Simulation summary

[r²SCAN] MoZr3O8 in C222: volume of the conventional unit cell (24 atoms) = 335.6 Å³, volume per atom = 13.98 Å³
[r²SCAN] tetragonal AlCu3Nd3Ca3O12 in P4/nmm: unit cell volume = 529.8 Å³, number of formula units Z = 2, volume per atom = 12.04 Å³
[HSEsol+SOC] CaSeF in C2/m: cell volume V (Z = 4) = 249.6 Å³
[PBE+D3(BJ)] monoclinic Zn2Cd2Mg2S5O in Cm: unit cell volume = 495.6 Å³, number of atoms in the cell = 24
[r²SCAN] monoclinic HgCdMgSe3 in Cm: volume of the conventional unit cell (12 atoms) = 338.2 Å³
[r2SCAN+rVV10] tetragonal Mg5CBi2 in I-4m2: volume of the conventional unit cell (16 atoms) = 353.3 Å³
[r2SCAN+rVV10] rhombohedral InYS2 in R-3m: unit cell volume (hexagonal axes, Z = 3) = 303.6 Å³, volume per atom = 25.30 Å³
[HSE] hexagonal In2PdIrMg4 in P-6m2: volume of the conventional unit cell (Z = 1) = 156.5 Å³
[PET-OMat-S (machine-learned potential)] tetragonal Al5Co2Hf in I4/mmm: volume of the conventional unit cell (Z = 2) = 230.7 Å³
[GGA-PBE] NaLaHf2O6 in I-42m: unit cell volume (Z = 2) = 269.5 Å³
[r²SCAN] orthorhombic AlAuY in Pnma: unit-cell volume = 248.9 Å³, number of atoms in the cell = 12
[HSE] RbCoCl3 in Pm-3m: unit-cell volume = 121.8 Å³, number of atoms in the cell = 5